First-principles data

With r2SCAN+rVV10, we obtain for orthorhombic Fe₃C (010)/perovskite YCrO₃ (110) (remark: this method failed a lab check: work of separation) an ideal work of separation (W_sep) of 1.87 J/m².